First-principles data

According to DFT (r2SCAN), K2MgPuO6 in Fm-3m has an energy difference between the first and second conduction bands of 1.03 eV, a hole eff. mass of 13 m0, an effective hole mass for density of states calculations of 38 m0, an effective valence band density of states (300 K) of 5.9e+21 cm⁻³ and a valence-band separation E_v1 − E_v2 of 0.00 eV.